trigonal NaGeBiTe3 (No. 156), uniaxial strain ε = -1% along [0001] by SCAN -> hole mass (harmonic mean over directions) 0.450 m_e
tetragonal Ca4ZnAg (No. 97) by DFT-PBEsol (remark: doubtful: the cell and its end members may not have kept one structure) -> energy of mixing from Ca2Ag and Ca2Zn in the I4/mcm structure 1.454 meV/atom
tetragonal HfNiRu2B (No. 123) by DFT (r2SCAN) -> mean interband ε2 from 800 to 2500 nm 19
orthorhombic NbNi5Pt6 (No. 65) by DFT (r2SCAN) -> nearest neighbours (Ni–Pt) 2.60 Å, nearest neighbours (Nb–Pt) 2.67 Å
trigonal CsCe2Cl6 (No. 162) by r2SCAN+U -> gap slope with pressure 9.3 meV/GPa, calculated gap slope with log volume -0.08 eV, calculated least direct gap slope with log volume -0.30 eV, log moment slope with log volume 0.00, hydrostatic bulk modulus 8.2 GPa
trigonal Mg2In2Se5 (No. 164), N dopant on a Se site, Wyckoff position 2d (1/3, 2/3, 0.82), most favorable growth conditions for the defect by r2SCAN+rVV10 with HSE06 band edges (remark: further charges may be stable) -> formation energy with Fermi level in mid gap 2.30 eV
rhombohedral YHBrI (No. 160), atomically thin sheet, 1 layer thick by HSE06+BSE -> binding energy of the lowest direct exciton 1.083 eV, energy of the lowest bright exciton 3.353 eV
Cs2H6TeO6Cl2 (P21/c), electrons by HSE06+SOC -> Seebeck coefficient at 600 K (doping 1e+18 per cm³) -550 μV/K, Seebeck coefficient at 600 K (doping 1e+19 per cm³) -353 μV/K, Seebeck coefficient at 600 K (doping 1e+20 per cm³) -168 μV/K